Ag3Au3Ge4Si6P12 (space group R3m), temperature: 900, bands: hse06, carriers: holes, doping: 19 by phonons at Γ and the response to a field (r2SCAN) => total (electronic + ionic) dielectric constant passed to AMSET 20.8, effective polar optical phonon energy ħω_po 16 meV
SiTeS (space group P-1), temperature: 600, bands: hse06, carriers: electrons, doping: 19 by phonons at Γ and the response to a field (r2SCAN+rVV10) => total (electronic + ionic) dielectric constant passed to AMSET 6.9, effective polar optical phonon energy ħω_po 54 meV